DFT results

crystal & space group & theory & remark & result \\
\hline
AlNb2Mo & Immm & DFT-PBEsol & - & volume of the unit cell (8 atoms) 131.7 Å³ \\
NaBaIrH6 & No. 216 & DFT-r2SCAN & - & unit-cell volume 472.7 Å³; number of formula units Z 4; volume per atom 13.13 Å³ \\
CoO(OH) & P63mc & r²SCAN+rVV10 & - & cell volume V 60.88 Å³; number of atoms in the cell 8 \\
Sr2AuSb & No. 139 & WC & - & unit cell volume (8 atoms) 235.0 Å³ \\
PtSe2 & No. 58 & r²SCAN+SOC & - & unit cell volume 126.2 Å³; number of atoms in the cell 6 \\
MgZnHg2SeTe3 & No. 38 & DFT-HSE06 & - & cell volume (32 atoms) 1008 Å³ \\
MoWPt10 & C2/m & EAM (force field) & - & conventional cell volume 369.0 Å³; number of atoms in the cell 24 \\
NbW2S3Se3 & No. 8 & PBE+D3(BJ) & - & conventional cell volume 339.4 Å³; number of formula units Z 2; volume per atom 18.85 Å³ \\
CuFeO(OH)2F & No. 9 & DFT-r2SCAN & - & conventional cell volume (Z = 4) 272.6 Å³; volume per atom 8.520 Å³ \\
PtGa & No. 198 & DFT-PBE & - & volume of the unit cell 123.2 Å³; number of formula units Z 4 \\
cubic perovskite CaTiO3 & - & revPBE+D3 & - & unit cell volume (5 atoms) 57.35 Å³; volume per atom 11.47 Å³ \\
Fe & No. 225 & DFT-PBEsol & doubtful & cell volume V (4 atoms) 39.39 Å³; volume per atom 9.847 Å³ \\
NaZn4P3 & P4/mmm & r²SCAN+rVV10 & - & cell volume 149.8 Å³; number of atoms in the cell 8 \\
In4SbAs3 & No. 215 & GFN1-xTB (tight binding) & - & unit cell volume 237.9 Å³; number of formula units Z 1 \\
ZrTi3As4 & No. 156 & DFT-r2SCAN & - & volume of the unit cell 144.6 Å³; number of formula units Z 1; volume per atom 18.08 Å³ \\
Ge4Sn & No. 12 & DFT-PBEsol & - & unit cell volume 502.2 Å³; number of formula units Z 4 \\
SrCaSn2O6 & No. 121 & DFT-PBE & - & unit cell volume 267.6 Å³; number of atoms in the cell 20 \\
MoNi3 & No. 166 & DFT-HSE06 & - & cell volume V (hexagonal axes) 148.5 Å³; number of formula units Z 3 \\
NaLi2GaI4 & I4/mmm & DFT-PBEsol & - & unit cell volume (16 atoms) 478.6 Å³ \\
CaGa2GeO6 & No. 14 & DFT-r2SCAN & - & volume of the conventional unit cell (40 atoms) 463.6 Å³ \\
Sn2SiGe & No. 44 & DFT-PBEsol & - & unit cell volume 442.8 Å³; number of formula units Z 4 \\
MgRh5 & No. 189 & AM05 & - & unit cell volume 82.72 Å³; number of formula units Z 1 \\
Ce2ZrO6 & No. 164 & DFT (LDA) & - & unit cell volume (Z = 1) 108.9 Å³ \\
GdSBr & No. 14 & PBE+U & - & cell volume V 329.3 Å³; number of formula units Z 4 \\
BaPd2Ga & No. 166 & DFT-PBEsol & - & volume of the unit cell (hexagonal axes, 12 atoms) 276.0 Å³; volume per atom 23.00 Å³ \\
NaCl-type LuBi & - & MACE-MPA-0 (machine-learned potential) & - & unit cell volume 239.2 Å³; number of formula units Z 4; volume per atom 29.90 Å³ \\
CsSbO2 & C2/c & SevenNet-l3i5+D3(BJ) (machine-learned potential) & doubtful: it relaxed to a cell whose proportions differ from the given one's by over 8% & volume of the conventional unit cell 379.2 Å³; number of atoms in the cell 16 \\
Li4Sr3SnGeN6 & No. 8 & MS0 & - & unit cell volume (30 atoms) 408.5 Å³; volume per atom 13.62 Å³ \\
HfZrTiSe6 & No. 149 & r²SCAN+D3(BJ) & - & volume of the conventional unit cell (Z = 1) 217.7 Å³; volume per atom 24.19 Å³ \\
cubic BaZrO3 & Pm-3m & DFT-r2SCAN & - & cell volume 74.42 Å³; number of formula units Z 1; volume per atom 14.88 Å³ \\
Co6Pd & C2/m & MACE-MPA-0 (machine-learned potential) & - & conventional cell volume 163.4 Å³; number of formula units Z 2; volume per atom 11.67 Å³ \\
Ge2Si3 & No. 12 & DFT-PBEsol & - & unit cell volume 423.3 Å³; number of atoms in the cell 20; volume per atom 21.17 Å³ \\